DFT results

[r²SCAN+rVV10] Ba8Pt3Bi3 (space group R3): conventional cell volume (hexagonal axes, 42 atoms) = 1553 Å³, volume per atom = 36.97 Å³
[r²SCAN+D4] monoclinic PNH2F2 (space group P21/c, No. 14): volume of the unit cell (24 atoms) = 277.7 Å³, volume per atom = 11.57 Å³